Q: What does r2SCAN with HSE06 band edges give for a NiSi2/Si(111) Schottky junction, with W segregation (remark: this method failed its lab check)?
A: The Schottky barrier height for electrons is 0.64 eV and the Schottky barrier height for holes is 0.48 eV.

Q: What does r2SCAN+rVV10 give for Im-3m Fe(100) deposited on Ccce AuSn4(010)?
A: The work of separation is 2.49 J/m^2, the closest atomic contact across the interface is 2.72 Å and the interfacial contact potential is -0.56 eV.

Q: What does r²SCAN give for orthorhombic ThPaN3 [Pnma]?
A: The theoretical smallest valence-to-conduction band separation at the same k-point is 2.34 eV and the theoretical band-gap energy (incl. SOC) is 1.97 eV.

Q: What does r²SCAN give for orthorhombic KLi2BO3 [Pnma] (remark: without LO-TO splitting)?
A: The maximum zone-center phonon frequency (no LO-TO splitting) is 1333 1/cm.

Task: estimate the r²SCAN result for rhombohedral Al2CS [R-3m].
Answer: magnetization M 0.00 μ_B/atom

Task: estimate the r2SCAN+D3(BJ)-ATM result for In2Al2N3P [Cm] (+0.5% uniaxial strain along [001]).
Answer: average volume per atom 15.0 Å^3/atom

Task: estimate the r2SCAN+rVV10 result for monoclinic Tl2PdI2Cl4 [C2/m].
Answer: average volume per atom 29.6 Å^3/atom

Task: estimate the r²SCAN result for orthorhombic CsZnGaF6 [Imma].
Answer: average Bader charge of Cs 0.95 e, average Bader charge of Zn 1.54 e, average Bader charge of Ga 2.21 e and average Bader charge of F -0.78 e

Q: What does r²SCAN give for the orthorhombic ScFe4Si2 (010) surface [Pnnm] (terminated by half a layer of Sc over Fe)?
A: The change in distance of the outermost Sc atoms from the slab midplane on relaxation is -0.24 Å.

Q: What does r²SCAN give for cubic Ca6Bi2ON [Fm-3m]?
A: The shear modulus is 40.9 GPa, the E is 98.9 GPa, the ν is 0.21, the ρ is 4.98 g/cc, the B is 56.7 GPa and the A_U is 0.27.

Task: estimate the HSE06 result for tetragonal YPt2Li [I4/mmm].
Answer: average DOS within approximately ±0.2 eV of the Fermi level 0.268 states/eV per atom and average band velocity magnitude at E_F 8.796 10⁵ m/s

Q: What does r2SCAN+rVV10 give for PdN2Se [Cmcm]?
A: The EFG V_zz (N) is -11.5 ×10²¹ V/m², the asymmetry parameter η of the N EFG tensor is 0.00, the magnitude of C_Q(N) is 5.69 MHz, the N NQR frequency ν_NQR (highest line) is 4.27 MHz, the EFG V_zz (Se) is 7.08 ×10²¹ V/m² and the asymmetry parameter η of the Se EFG tensor is 0.92.

Q: What does DD-RSH-CAM give for Te on As's site in CaGa2As2 [R-3m]?
A: The (0/+) level relative to the valence band maximum is 0.37 eV and the donor ionization energy (0/+) is 0.01 eV.

Task: estimate the r²SCAN result for cubic Ni7Rh [Fm-3m].
Answer: reflectance dip wavelength 620 nm and reflectivity at the bottom of the spectral dip 69 %

Task: estimate the r²SCAN result for Sr5Ca6La [Immm].
Answer: EFG V_zz (La) -2.68 ×10²¹ V/m², asymmetry parameter η of the La EFG tensor 0.14, magnitude of C_Q(La) 13.4 MHz and La NQR frequency ν_NQR (highest line) 2.86 MHz

Task: estimate the r²SCAN result for PdAu2Ga4 [C2/m].
Answer: bulk modulus B_0 88 GPa

Q: What does r²SCAN give for Ca2Rh4Ga3Sn [P-4m2]?
A: The intensity reflection coefficient at 450 nm is 55 %, the intensity reflection coefficient at 550 nm is 60 %, the intensity reflection coefficient at 633 nm is 59 % and the intensity reflection coefficient at 650 nm is 59 %.

Q: What does r2SCAN+SOC give for tetragonal Zr2TiPd4Sb4 [I-42m] (remark: The undoped crystal's own electrons and holes change the coefficient by 10 μV/K or more up to 10¹⁸ per cm³ at 600 K and up to 10¹⁹ at 900 K, and the second set's often at heavier doping and lower temperature too. Those values hang on the gap, and on giving electrons and holes the same relaxation time. HSE06 gives these bands a gap of 0.79 eV)?
A: The intrinsic σ/τ along the a axis at room temperature is 1.3e-05 ×10¹⁸ per Ω m s, the intrinsic σ/τ along the a axis at 600 K is 0.022 ×10¹⁸ per Ω m s, the intrinsic σ/τ along the a axis at 900 K is 0.34 ×10¹⁸ per Ω m s, the intrinsic c-axis conductivity per unit relaxation time (σ_c/τ) at room temperature is 5.5e-06 ×10¹⁸ per Ω m s, the intrinsic c-axis conductivity per unit relaxation time (σ_c/τ) at T = 600 K is 0.0098 ×10¹⁸ per Ω m s and the intrinsic c-axis conductivity per unit relaxation time (σ_c/τ) at T = 900 K is 0.17 ×10¹⁸ per Ω m s.

Q: What does HSE06+SOC give for holes in Hf3SiO8 [P-43m] (remark: The holes are so heavy that they may hop rather than move in bands, which the calculation assumes)?
A: The Seebeck coefficient α for a doping density of 1e+18/cm³ at 600 K is 898 μV/K, the Seebeck coefficient α for a doping density of 1e+19/cm³ at 600 K is 700 μV/K, the Seebeck coefficient α for a doping density of 1e+20/cm³ at 600 K is 501 μV/K and the Seebeck coefficient α for a doping density of 1e+21/cm³ at 600 K is 302 μV/K.

Q: What does HSE06+SOC give for hole transport in trigonal AgMgGaF6 [P-31c] (remark: The holes are so heavy that they may hop rather than move in bands, which the calculation assumes)?
A: The Seebeck coefficient α for a doping density of 1e+18/cm³ at room temperature is 801 μV/K, the Seebeck coefficient α for a doping density of 1e+19/cm³ at room temperature is 603 μV/K, the Seebeck coefficient α for a doping density of 1e+20/cm³ at room temperature is 404 μV/K and the Seebeck coefficient α for a doping density of 1e+21/cm³ at room temperature is 205 μV/K.

Task: estimate the r2SCAN+rVV10 result for trigonal PbGd2I2 [P-3m1].
Answer: average Bader charge of Pb -1.85 e, average Bader charge of Gd 1.63 e and average Bader charge of I -0.71 e

Q: What does r2SCAN+rVV10 give for rhombohedral BaSrNI [R-3m]?
A: The one-dimensional rms displacement of Ba atoms at 298 K is 0.102 Å, the one-dimensional rms displacement of Sr atoms at 298 K is 0.100 Å, the one-dimensional rms displacement of N atoms at 298 K is 0.116 Å and the one-dimensional rms displacement of I atoms at 298 K is 0.112 Å.

Q: What does HSE06 give for a Se-on-Zn antisite in monoclinic Zn3SeS2 [Cc] (on the 4a site, fractional coordinates 0.02, 0.41, 0.01)?
A: The (2-/-) level relative to the valence band maximum is 2.28 eV and the (2-/-) level's depth below the conduction band minimum is 0.71 eV.

Q: What does LDA give for Mg4Au3Ga [R-3m]?
A: The theoretical bandgap is 0.00 eV.

Task: estimate the r2SCAN+U result for monoclinic TlAg2CrF8 [P2/m].
Answer: minimum chromium–fluorine bond distance d_min 1.88 Å, minimum thallium–fluorine bond distance d_min 2.09 Å and minimum silver–fluorine bond distance d_min 2.37 Å

Task: estimate the r²SCAN result for the trigonal BaCu2GeS4 (10-14) surface [P3_121].
Answer: adsorption energy of intact H2 (r²SCAN) -0.09 eV

Q: What does r²SCAN give for Hf2ZrNi4Sb4 [I-42m]?
A: The total (electronic + ionic) dielectric constant is 21.3.

Q: What does r2SCAN+SOC give for conduction-band electrons in orthorhombic CsAlCl4 [Pnma]?
A: The largest ratio of power factor to scattering time at room temperature is 2.7 ×10¹⁰ W/(m K² s), the largest ratio of power factor to scattering time at 600 K is 7.5 ×10¹⁰ W/(m K² s) and the largest ratio of power factor to scattering time at 900 K is 13 ×10¹⁰ W/(m K² s).

Task: estimate the r²SCAN result for the monoclinic RbCrO3Cl (10-1) surface [P2_1/c] (terminated by Cl over half a layer of O and CrO, from the bulk band edges).
Answer: E_vac − E_CBM 4.81 eV

Task: estimate the r²SCAN result for orthorhombic Ti2Ga3Al3 [Pmmm].
Answer: real dielectric function ε_1(633 nm) 5.6 and imaginary relative permittivity (2nk) at 633 nm 15

Task: estimate the r2SCAN+U result for triclinic CuNiAsO4 [P-1].
Answer: magnetization M 0.00 μ_B/atom

Q: What does HSE06 give for Nd2OSeF2 [P63/m] (remark: 4f levels left out)?
A: The theoretical bandgap is 3.67 eV.